Simulation summary

* sulfuryl dichloride [Fdd2]: the Bethe-Salpeter equation (on r2SCAN's bands) total oscillator strength of the first bright exciton 0.40 per nm³, height of the lowest singlet exciton above the lowest triplet 592.0 meV, binding energy of the lowest singlet exciton by the Bethe-Salpeter equation 2.876 eV, height of the first bright exciton above the lowest singlet 1724 meV